Computed values

Q: What does r²SCAN give for Ti4LiN5 (space group I4/m, No. 87)?
A: The smallest unscreened plasma frequency for any polarisation direction is 4.01 eV, the ωp (maximum over directions) is 5.76 eV, the intraband plasma frequency for a-axis polarisation is 4.01 eV, the unscreened plasma frequency along b is 4.01 eV, the plasma frequency along the c axis is 5.76 eV and the root-mean-square band velocity at EF is 5.42 10⁵ m/s.